formula; space group; system; theory; remark; result
CdSnGeAsP; P1, no. 1; element: Cd; r²SCAN, harmonic, at constant volume; -; constant-volume heat capacity at 298 K (r2SCAN, harmonic approximation) 117.0 J/(mol K)
Cu₄CoGe₂S₇; C2, no. 5; -; DFT-r2SCAN; -; "constant-volume heat capacity at 50 K 85 J/(mol K); constant-volume heat capacity at 100 K 181 J/(mol K); constant-volume heat capacity at 200 K 280 J/(mol K); constant-volume heat capacity at 298 K 314 J/(mol K); constant-volume heat capacity at 600 K 340 J/(mol K); constant-volume heat capacity at 1000 K 346 J/(mol K)"
MgV2O4; I41/a; -; r²SCAN+U; -; "constant-volume heat capacity at 50 K 7.7 J/(mol K); constant-volume heat capacity at 100 K 35.0 J/(mol K); constant-volume heat capacity at 200 K 94.5 J/(mol K); constant-volume heat capacity at 298 K 127.4 J/(mol K); constant-volume heat capacity at 600 K 160.3 J/(mol K); constant-volume heat capacity at 1000 K 169.4 J/(mol K)"
Rb₂NaP; P6₃/mmc, no. 194; -; r²SCAN+rVV10; -; "lattice vibrational entropy at 50 K 32.4 J/(mol K); lattice vibrational entropy at 100 K 78.0 J/(mol K); lattice vibrational entropy at 200 K 139.2 J/(mol K); lattice vibrational entropy at 298 K 177.6 J/(mol K); lattice vibrational entropy at 600 K 246.4 J/(mol K); lattice vibrational entropy at 1000 K 296.8 J/(mol K)"
W₂MoCrN₄; P6̄, no. 174; -; PBEsol+DMFT; -; coefficient of the T-linear term in the electronic heat capacity 16.248 mJ/(mol K²)
40.8La₂O₃-59.2ZrO₂ glass (mol%); -; -; r²SCAN+rVV10; a learned potential made the glass; "vibrational entropy at 300 K 2.80 k_B per atom; zero-point energy 56.7 meV/atom"
81.9HfO₂-6.4Al₂O₃-11.7TiO₂ glass (mol%); -; -; r²SCAN+rVV10; a learned potential made the glass; "vibrational entropy at 300 K 2.32 k_B per atom; zero-point energy 70.9 meV/atom"
Fe₂Ge; -; thin film exposing the (101̄0) face, about 11 Å thick, with Pt for the outermost Fe; PBEsol+DMFT; -; coefficient of the T-linear term in the electronic heat capacity 66.09 mJ/(mol K²)
Mo₂TiC₃; I4/mmm, no. 139; -; PBEsol+DMFT; -; coefficient of the T-linear term in the electronic heat capacity 6.630 mJ/(mol K²)
B2S2O9; C2; -; r²SCAN+rVV10; -; "constant-volume heat capacity at 50 K 18 J/(mol K); constant-volume heat capacity at 100 K 53 J/(mol K); constant-volume heat capacity at 200 K 120 J/(mol K); constant-volume heat capacity at 298 K 173 J/(mol K); constant-volume heat capacity at 600 K 260 J/(mol K); constant-volume heat capacity at 1000 K 296 J/(mol K)"
CaCo₄In₆ (001) surface; I4̄2m, no. 121; 9.5 Å film; PBEsol+DMFT; -; coefficient of the T-linear term in the electronic heat capacity 61.54 mJ/(mol K²)
V₃C; Pnma, no. 62; -; DFT-r2SCAN; -; "convex hull distance ΔE_hull 54 meV/atom; E_coh 5.78 eV atom⁻¹; N(EF) 0.80 per eV per atom; bare linear specific-heat coefficient γb 7.56 mJ/(mol K²); ρ_calc 6.29 g/cm3"